{"compound": "EuSr₂AsCl₃", "space_group": "P4/mmm", "method": "r2SCAN+rVV10", "density-of-states mass of conduction electrons [m_e]": 0.89, "effective DOS Nc (T = 300 K) [per cm³]": 2.1e+19, "energy difference from the first conduction band to the next with the same spin [eV]": 0.00, "hole effective mass [m_e]": 16, "effective hole mass for density of states calculations [m_e]": 6.4, "hole effective density of states (Nv) at room temperature [per cm³]": 4e+20}
{"compound": "K₂OsO₆H₄", "space_group": "I4/mmm", "method": "r2SCAN", "density-of-states mass of conduction electrons [m_e]": 7.5, "effective DOS Nc (T = 300 K) [per cm³]": 5.2e+20, "gap to the next-higher conduction band [eV]": 0.00, "hole effective mass [m_e]": 3.8, "effective hole mass for density of states calculations [m_e]": 9.4, "hole effective density of states (Nv) at room temperature [per cm³]": 7.3e+20}
{"compound": "Nb₅CeK₂O₁₅", "space_group": "P4/mbm", "method": "r2SCAN+U", "density-of-states mass of conduction electrons [m_e]": 2.6, "effective DOS Nc (T = 300 K) [per cm³]": 1.1e+20, "energy difference from the first conduction band to the next with the same spin [eV]": 0.00, "E_CBM(opposite spin) − E_CBM [eV]": 0.01, "hole effective mass [m_e]": 41, "effective hole mass for density of states calculations [m_e]": 11}
{"compound": "CoNdH₆", "space_group": "R3̄m", "method": "r2SCAN", "density-of-states mass of conduction electrons [m_e]": 2.2, "effective DOS Nc (T = 300 K) [per cm³]": 8.1e+19, "gap to the next-higher conduction band [eV]": 2.61, "hole effective mass [m_e]": 7.8, "effective hole mass for density of states calculations [m_e]": 27, "hole effective density of states (Nv) at room temperature [per cm³]": 3.4e+21}
{"compound": "CdBiSe₂I", "space_group": "C2/m", "method": "r2SCAN+rVV10", "density-of-states mass of conduction electrons [m_e]": 0.59, "effective DOS Nc (T = 300 K) [per cm³]": 1.1e+19, "gap to the next-higher conduction band [eV]": 0.40, "hole effective mass [m_e]": 0.94, "effective hole mass for density of states calculations [m_e]": 1.1, "hole effective density of states (Nv) at room temperature [per cm³]": 3.1e+19}
{"compound": "LaMn3Ga4O12", "space_group": "Im-3", "method": "r2SCAN+U", "density-of-states mass of conduction electrons [m_e]": 12, "effective DOS Nc (T = 300 K) [per cm³]": 1e+21, "energy difference from the first conduction band to the next with the same spin [eV]": 0.00, "hole effective mass [m_e]": 4.0, "effective hole mass for density of states calculations [m_e]": 12, "hole effective density of states (Nv) at room temperature [per cm³]": 1.1e+21}
{"compound": "Ca₃CoSe₄O₁₂", "space_group": "I4₁/a", "method": "r2SCAN+U", "density-of-states mass of conduction electrons [m_e]": 8.9, "effective DOS Nc (T = 300 K) [per cm³]": 6.7e+20, "energy difference from the first conduction band to the next with the same spin [eV]": 0.00, "E_CBM(opposite spin) − E_CBM [eV]": 0.53, "hole effective mass [m_e]": 9.0, "effective hole mass for density of states calculations [m_e]": 6.7}
{"compound": "LaPb₂TlBr₈", "space_group": "P2/m", "method": "r2SCAN+rVV10", "density-of-states mass of conduction electrons [m_e]": 2.4, "effective DOS Nc (T = 300 K) [per cm³]": 9.1e+19, "gap to the next-higher conduction band [eV]": 0.25, "hole effective mass [m_e]": 1.1, "effective hole mass for density of states calculations [m_e]": 1.8, "hole effective density of states (Nv) at room temperature [per cm³]": 5.9e+19}
{"compound": "Li₆NI₂Br", "space_group": "I4/m", "method": "r2SCAN", "density-of-states mass of conduction electrons [m_e]": 0.33, "effective DOS Nc (T = 300 K) [per cm³]": 4.8e+18, "gap to the next-higher conduction band [eV]": 0.61, "hole effective mass [m_e]": 7.7, "effective hole mass for density of states calculations [m_e]": 8.9, "hole effective density of states (Nv) at room temperature [per cm³]": 6.6e+20}
{"compound": "CaGe₂VO₆", "space_group": "C2/c", "method": "r2SCAN+U", "density-of-states mass of conduction electrons [m_e]": 0.47, "effective DOS Nc (T = 300 K) [per cm³]": 8.1e+18, "energy difference from the first conduction band to the next with the same spin [eV]": 1.58, "effective hole mass for density of states calculations [m_e]": 26, "hole effective density of states (Nv) at room temperature [per cm³]": 3.3e+21, "energy offset ΔE to the next same-spin valence band [eV]": 0.01}
{"compound": "La6ZnGe2S14", "space_group": "P3", "method": "r2SCAN", "density-of-states mass of conduction electrons [m_e]": 1.6, "effective DOS Nc (T = 300 K) [per cm³]": 5.2e+19, "gap to the next-higher conduction band [eV]": 0.28, "hole effective mass [m_e]": 1.5, "effective hole mass for density of states calculations [m_e]": 1.7, "hole effective density of states (Nv) at room temperature [per cm³]": 5.3e+19}
{"compound": "NbLaBa₂O₆", "space_group": "C2/m", "method": "r2SCAN", "density-of-states mass of conduction electrons [m_e]": 1.3, "effective DOS Nc (T = 300 K) [per cm³]": 3.8e+19, "gap to the next-higher conduction band [eV]": 0.43, "hole effective mass [m_e]": 2.8, "effective hole mass for density of states calculations [m_e]": 8.9, "hole effective density of states (Nv) at room temperature [per cm³]": 6.7e+20}
{"compound": "TiZrLi₄O₆", "space_group": "C2", "method": "r2SCAN", "density-of-states mass of conduction electrons [m_e]": 2.6, "effective DOS Nc (T = 300 K) [per cm³]": 1.1e+20, "gap to the next-higher conduction band [eV]": 0.16, "hole effective mass [m_e]": 2.2, "effective hole mass for density of states calculations [m_e]": 6.1, "hole effective density of states (Nv) at room temperature [per cm³]": 3.8e+20}
{"compound": "C₈H₁₀FeO₄", "space_group": "P1̄", "method": "r2SCAN+rVV10", "density-of-states mass of conduction electrons [m_e]": 22, "effective DOS Nc (T = 300 K) [per cm³]": 2.7e+21, "energy difference from the first conduction band to the next with the same spin [eV]": 0.01, "hole effective mass [m_e]": 37, "hole effective mass parallel to the layers [m_e]": 25, "effective hole mass for density of states calculations [m_e]": 12}
{"compound": "Ce3MnGaS7", "space_group": "P63", "method": "r2SCAN", "density-of-states mass of conduction electrons [m_e]": 37, "effective DOS Nc (T = 300 K) [per cm³]": 5.6e+21, "energy difference from the first conduction band to the next with the same spin [eV]": 0.00, "effective hole mass for density of states calculations [m_e]": 32, "hole effective density of states (Nv) at room temperature [per cm³]": 4.6e+21, "energy offset ΔE to the next same-spin valence band [eV]": 0.00}
{"compound": "Na2Tl2Se3", "space_group": "C2/m", "method": "r2SCAN+rVV10", "density-of-states mass of conduction electrons [m_e]": 1.2, "effective DOS Nc (T = 300 K) [per cm³]": 3.5e+19, "gap to the next-higher conduction band [eV]": 1.39, "hole effective mass [m_e]": 0.60, "effective hole mass for density of states calculations [m_e]": 2.3, "hole effective density of states (Nv) at room temperature [per cm³]": 8.7e+19}
{"compound": "YNdCl₃", "space_group": "C2/m", "method": "r2SCAN+rVV10", "density-of-states mass of conduction electrons [m_e]": 4.4, "effective DOS Nc (T = 300 K) [per cm³]": 2.3e+20, "gap to the next-higher conduction band [eV]": 0.05, "hole effective mass [m_e]": 2.3, "effective hole mass for density of states calculations [m_e]": 5.4, "hole effective density of states (Nv) at room temperature [per cm³]": 3.1e+20}
{"compound": "PuInRb₂O₆", "space_group": "Fm3̄m", "method": "r2SCAN", "density-of-states mass of conduction electrons [m_e]": 4.7, "effective DOS Nc (T = 300 K) [per cm³]": 2.5e+20, "energy difference from the first conduction band to the next with the same spin [eV]": 0.00, "hole effective mass [m_e]": 3.6, "effective hole mass for density of states calculations [m_e]": 7.7, "hole effective density of states (Nv) at room temperature [per cm³]": 5.3e+20}
{"compound": "In3SbS6", "space_group": "P21/m", "method": "r2SCAN+rVV10", "density-of-states mass of conduction electrons [m_e]": 1.4, "effective DOS Nc (T = 300 K) [per cm³]": 4.1e+19, "gap to the next-higher conduction band [eV]": 0.00, "hole effective mass [m_e]": 2.1, "effective hole mass for density of states calculations [m_e]": 3.4, "hole effective density of states (Nv) at room temperature [per cm³]": 1.6e+20}
{"compound": "Ni₂CaO₄", "space_group": "P2/c", "method": "r2SCAN+U", "density-of-states mass of conduction electrons [m_e]": 2.1, "effective DOS Nc (T = 300 K) [per cm³]": 7.6e+19, "energy difference from the first conduction band to the next with the same spin [eV]": 0.06, "E_CBM(opposite spin) − E_CBM [eV]": 0.26, "hole effective mass [m_e]": 5.3, "effective hole mass for density of states calculations [m_e]": 5.1}
{"compound": "C₅H₁₈B₉N", "space_group": "P1̄", "method": "r2SCAN+rVV10", "density-of-states mass of conduction electrons [m_e]": 6.6, "effective DOS Nc (T = 300 K) [per cm³]": 4.2e+20, "gap to the next-higher conduction band [eV]": 0.00, "hole effective mass [m_e]": 9.2, "effective hole mass for density of states calculations [m_e]": 8.4, "hole effective density of states (Nv) at room temperature [per cm³]": 6.1e+20}
{"compound": "C16H12N8S2", "space_group": "P-1", "method": "r2SCAN+rVV10", "density-of-states mass of conduction electrons [m_e]": 8.8, "effective DOS Nc (T = 300 K) [per cm³]": 6.6e+20, "gap to the next-higher conduction band [eV]": 0.78, "hole effective mass [m_e]": 7.9, "effective hole mass for density of states calculations [m_e]": 8.3, "hole effective density of states (Nv) at room temperature [per cm³]": 6e+20}
{"compound": "N₆H₁₅Ta₂Cl₇", "space_group": "Cmcm", "method": "r2SCAN+rVV10", "density-of-states mass of conduction electrons [m_e]": 2.6, "effective DOS Nc (T = 300 K) [per cm³]": 1e+20, "gap to the next-higher conduction band [eV]": 0.06, "hole effective mass [m_e]": 4.0, "effective hole mass for density of states calculations [m_e]": 8.4, "hole effective density of states (Nv) at room temperature [per cm³]": 6.1e+20}
{"compound": "MnBaO₂At", "space_group": "Cmcm", "method": "r2SCAN+U+rVV10", "density-of-states mass of conduction electrons [m_e]": 6.1, "effective DOS Nc (T = 300 K) [per cm³]": 3.8e+20, "energy difference from the first conduction band to the next with the same spin [eV]": 0.47, "hole effective mass [m_e]": 0.98, "effective hole mass for density of states calculations [m_e]": 5.6, "hole effective density of states (Nv) at room temperature [per cm³]": 3.3e+20}
{"compound": "TcFr₃O₄", "space_group": "Pmn2₁", "method": "r2SCAN+rVV10", "density-of-states mass of conduction electrons [m_e]": 0.48, "effective DOS Nc (T = 300 K) [per cm³]": 8.3e+18, "energy difference from the first conduction band to the next with the same spin [eV]": 0.51, "hole effective mass [m_e]": 39, "effective hole mass for density of states calculations [m_e]": 15, "hole effective density of states (Nv) at room temperature [per cm³]": 1.5e+21}
{"compound": "Ti₃ScBi₃O₁₂", "space_group": "Pc", "method": "r2SCAN", "density-of-states mass of conduction electrons [m_e]": 2.9, "effective DOS Nc (T = 300 K) [per cm³]": 1.2e+20, "gap to the next-higher conduction band [eV]": 0.11, "hole effective mass [m_e]": 6.1, "effective hole mass for density of states calculations [m_e]": 7.1, "hole effective density of states (Nv) at room temperature [per cm³]": 4.8e+20}
{"compound": "CdCa₃Se₄", "space_group": "P4/mmm", "method": "r2SCAN+rVV10", "density-of-states mass of conduction electrons [m_e]": 0.24, "effective DOS Nc (T = 300 K) [per cm³]": 3e+18, "gap to the next-higher conduction band [eV]": 0.83, "hole effective mass [m_e]": 0.51, "effective hole mass for density of states calculations [m_e]": 2.0, "hole effective density of states (Nv) at room temperature [per cm³]": 7.2e+19}
{"compound": "BaSr2V2O8", "space_group": "R-3m", "method": "r2SCAN", "density-of-states mass of conduction electrons [m_e]": 5.4, "effective DOS Nc (T = 300 K) [per cm³]": 3.2e+20, "gap to the next-higher conduction band [eV]": 0.21, "hole effective mass [m_e]": 4.0, "effective hole mass for density of states calculations [m_e]": 8.5, "hole effective density of states (Nv) at room temperature [per cm³]": 6.3e+20}
{"compound": "SnFeMn₂O₆", "space_group": "P1", "method": "r2SCAN+U", "density-of-states mass of conduction electrons [m_e]": 3.2, "effective DOS Nc (T = 300 K) [per cm³]": 1.4e+20, "energy difference from the first conduction band to the next with the same spin [eV]": 0.68, "E_CBM(opposite spin) − E_CBM [eV]": 1.34, "hole effective mass [m_e]": 2.8, "effective hole mass for density of states calculations [m_e]": 2.7}
{"compound": "MoW₂Se₂S₄", "space_group": "P3m1", "method": "r2SCAN+rVV10", "density-of-states mass of conduction electrons [m_e]": 1.5, "effective DOS Nc (T = 300 K) [per cm³]": 4.6e+19, "gap to the next-higher conduction band [eV]": 0.34, "hole effective mass [m_e]": 0.87, "effective hole mass for density of states calculations [m_e]": 1.7, "hole effective density of states (Nv) at room temperature [per cm³]": 5.5e+19}
{"compound": "Ca3Pm2UAs6", "space_group": "C2/m", "method": "r2SCAN+rVV10", "density-of-states mass of conduction electrons [m_e]": 11, "effective DOS Nc (T = 300 K) [per cm³]": 9e+20, "gap to the next-higher conduction band [eV]": 0.14, "hole effective mass [m_e]": 0.96, "effective hole mass for density of states calculations [m_e]": 2.1, "hole effective density of states (Nv) at room temperature [per cm³]": 7.7e+19}
{"compound": "Mn₂Ti₃WP₆O₂₄", "space_group": "R3", "method": "r2SCAN+U", "density-of-states mass of conduction electrons [m_e]": 11, "effective DOS Nc (T = 300 K) [per cm³]": 9.5e+20, "energy difference from the first conduction band to the next with the same spin [eV]": 0.07, "E_CBM(opposite spin) − E_CBM [eV]": 0.07, "effective hole mass for density of states calculations [m_e]": 12, "hole effective density of states (Nv) at room temperature [per cm³]": 1e+21}